DFT results

We ran GGA-PBEsol on LiTiNO [P-6m2] and found that its bulk modulus is 185 GPa. We ran r2SCAN+rVV10 on orthorhombic Ag2SnSe2S [#36] and found that its bulk modulus is 48 GPa. When NaNiCo3O8 [C2/m] is calculated with r2SCAN+U, the bulk modulus is 67 GPa. We ran r2SCAN meta-GGA on orthorhombic LuFe6Ga6 [#71] and found that its bulk modulus is 131 GPa. When tetragonal Li2PbTa2O7 [#139] is calculated with r2SCAN meta-GGA, the bulk modulus is 120 GPa. We ran r2SCAN meta-GGA on tetragonal LaZr2Zn [#99] and found that its bulk modulus is 62 GPa. We ran r2SCAN meta-GGA on triclinic Ga7Sn8OsF40 [#2] and found that its bulk modulus is 26 GPa. When cubic Hf2Ru6B [#225] is calculated with GGA-PBEsol, the bulk modulus is 264 GPa. When tetragonal CeRu2Si2 [#139] is calculated with rVV10, the bulk modulus is 141 GPa. When tetragonal Ir10NiPt [#139] is calculated with GGA-PBEsol, the bulk modulus is 361 GPa. When orthorhombic Hf3Mn2Ga6 [#59] is calculated with r2SCAN meta-GGA, the bulk modulus is 111 GPa. We ran r2SCAN meta-GGA on LiLa3HfTiO9 [P21/c] and found that its bulk modulus is 126 GPa.